DFT results

With r2SCAN, we obtain for Ge3Ni4SiY2 [P-4m2, #115] a ΔE_hull of 7 meV per atom, a cohesive energy of the solid of 5.07 eV/atom, a Fermi-level density of states of 0.52 per eV per atom, a bare electronic specific heat coefficient γ of 12.2 mJ/(mol K²) and a crystallographic density Dx of 7.08 g/cm3. Calculations on Cu3OTi3 [Fd-3m, #227] with r2SCAN yield a CV at 50 K of 28.7 J/(mol K), a CV at 100 K of 84.7 J/(mol K), a CV at 200 K of 137.2 J/(mol K), a CV at 298 K of 154.7 J/(mol K), a CV at 600 K of 169.4 J/(mol K) and a CV at 1000 K of 172.9 J/(mol K).